Computed values

CeN2Pr (R-3m) by r²SCAN → energy above the convex hull 0.0 meV/atom, density of states at the Fermi energy 0.52 per eV per atom, bare Sommerfeld coefficient 4.92 mJ/(mol K²), ρ 7.59 g/cc, net moment μ_net not counting the praseodymium 4f electrons 0.00 μB per formula unit
BaPdGa (C2/m) by r²SCAN → energy above the convex hull 28 meV/atom, cohesive energy E_c 3.67 eV/atom, density of states at the Fermi energy 0.52 per eV per atom, bare Sommerfeld coefficient 3.69 mJ/(mol K²), ρ 6.28 g/cc
C4KO12Sr3 (R32) by r²SCAN → energy above the convex hull 83 meV/atom, cohesive energy E_c 5.70 eV/atom, density of states at the Fermi energy 0.62 per eV per atom, bare Sommerfeld coefficient 29.2 mJ/(mol K²), ρ 2.93 g/cc
Y4CNS2 (P2/m) by r²SCAN → energy above the convex hull 14 meV/atom, cohesive energy E_c 6.20 eV/atom, density of states at the Fermi energy 0.21 per eV per atom, bare Sommerfeld coefficient 3.92 mJ/(mol K²), ρ 5.05 g/cc
CNiSc (P42/mmc) by r²SCAN → energy above the convex hull 37 meV/atom, cohesive energy E_c 5.90 eV/atom, density of states at the Fermi energy 0.40 per eV per atom, bare Sommerfeld coefficient 2.85 mJ/(mol K²), ρ 4.93 g/cc
C6FeMn22 (Fm-3m) by r²SCAN → energy above the convex hull 93 meV/atom, cohesive energy E_c 4.17 eV/atom, density of states at the Fermi energy 0.58 per eV per atom, bare Sommerfeld coefficient 39.7 mJ/(mol K²), ρ 7.22 g/cc
Sr2RhGe2 (C2/m) by r²SCAN → energy above the convex hull 71 meV/atom, cohesive energy E_c 4.05 eV/atom, density of states at the Fermi energy 0.40 per eV per atom, bare Sommerfeld coefficient 4.75 mJ/(mol K²), ρ 5.66 g/cc
Ca3Fe4Ga4 (I-43m) by r²SCAN → energy above the convex hull 137 meV/atom, cohesive energy E_c 3.52 eV/atom, density of states at the Fermi energy 0.64 per eV per atom, bare Sommerfeld coefficient 16.5 mJ/(mol K²), ρ 4.80 g/cc